1. MgCu₂SiSe₄ [I4̄2m, no. 121]: r2SCAN + spin-orbit coupling ratio of electrical conductivity to relaxation time at 900 K without doping 0.0039 ×10¹⁸ per Ω m s
2. filled skutterudite Fe₄ThP₁₂: r2SCAN bulk modulus 171 GPa
3. Ca₂BaP₂ [P3̄m1, no. 164], electrons: HSE06 + spin-orbit coupling maximum S²σ/τ at room temperature 11 ×10¹⁰ W/(m K² s), maximum S²σ/τ at 600 K 28 ×10¹⁰ W/(m K² s), maximum S²σ/τ at 900 K 48 ×10¹⁰ W/(m K² s)
4. Ni3Si [Pm-3m], Na substituting for Si, 1 in 8: r2SCAN degree of spin polarisation around EF -30.49 %, maximum spin magnetic moment on a single atom 0.184 μB
5. LaBaLiS₃ [Pnma, no. 62]: r2SCAN shifted to the HSE06 gap refractive index n (λ → ∞) 2.31, ion-clamped dielectric constant 5.33, n at 589 nm 2.43, long-wavelength birefringence 0.021, double refraction for 589 nm light 0.030, direct-transition absorption onset at α = 1 × 10⁴ cm⁻¹ 3.24 eV
6. Fe7O4(PO4)4 [P-1]: r2SCAN+U me* (2° from [111̄]) 0.97 m_0, me* (18° from [011]) 26 m_0
7. In₂Ti₄Hf₂C [Immm, no. 71]: r2SCAN DOS at EF with SOC 0.61 per eV per atom
8. Pt₁₂IrRh₃ [P4/mmm, no. 123]: r2SCAN (remark: metallic, and in good metals electrons carry most of the heat) Pugh ratio (K/G) 3.02, longitudinal speed of sound 4.33 km/s, speed of sound (transverse waves) 2.08 km/s, mean sound velocity vm 2.34 km/s, θD 282 K, minimum lattice thermal conductivity κ_min 0.78 W m⁻¹ K⁻¹
9. K₂Cs₂OAt₂ [I4/mmm, no. 139]: r2SCAN average ε∞ 3.084, static refractive index n(0) averaged over directions 1.756
10. RhCuSr₂O₆ [I4/m, no. 87]: r2SCAN Cu quadrupolar coupling constant CQ (absolute value) 23.8 MHz, max. NQR freq. (Cu) 11.9 MHz, Rh-site Vzz 5.35 ×10²¹ V/m², quadrupole asymmetry parameter for rhodium 0.01
11. chalcopyrite AgAlS2 [I-42d]: r2SCAN electronic contribution to the dielectric constant from r2SCAN 5.29
12. Tl₂AgRbBrCl₃ [Pm, no. 6]: PBEsol minimum optical phonon frequency ω_min at the Γ point (imaginary modes negative) 22.75 cm⁻¹, average ε∞ 3.965, static refractive index n(0) averaged over directions 1.991